Compound	Case	Method	Remark	Ionization potential [eV]
ZnSnSeTe	neutral vacant Zn site (VZn) in a sheet, 36-atom simulation cell	DFT-r2SCAN	doubtful	6.14